First-principles data

CN [Pnnm, #58] by DFT-PBEsol → conventional cell volume 49.11 Å³, number of formula units Z 4
Sn2Cd2AsP3 [C2, #5] by DFT-PBEsol → conventional cell volume (16 atoms) 411.7 Å³, volume per atom 25.73 Å³
GeScBiTe4 [Cmme, #67] by DFT-PBEsol → conventional cell volume (Z = 4) 856.0 Å³
SnPbBa2O6 [P4/mmm, #123] by DFT-PBE → conventional cell volume 156.4 Å³, number of atoms in the cell 10
V6TeSe [P-3, #147] by DFT-PBEsol → conventional cell volume 323.8 Å³, number of formula units Z 3, volume per atom 13.49 Å³
In5As2Sb3 [I-4m2, #119] by DFT (LDA) → conventional cell volume 624.3 Å³, number of formula units Z 2
Al5Ir6Si [Cmmm, #65] by DFT (r2SCAN) → conventional cell volume 321.0 Å³, number of formula units Z 2
Ga2Cs2GeAs4 [Ima2, #46] by DFT (r2SCAN) → conventional cell volume 1075 Å³, number of formula units Z 4, volume per atom 29.87 Å³
TiZr3Sr4O12 [P-1, #2] by hybrid DFT (HSE06) → conventional cell volume 266.0 Å³, number of formula units Z 1
Mg3Pd2Y [P6/mmm, #191] by optB86b-vdW → conventional cell volume 118.9 Å³, number of atoms in the cell 6
CuNi2 [P-3m1, #164] by DFT (r2SCAN) → conventional cell volume (Z = 1) 32.37 Å³, volume per atom 10.79 Å³
C15 CaNi2 [Fd-3m] by DFT (r2SCAN) → conventional cell volume 361.0 Å³, number of atoms in the cell 24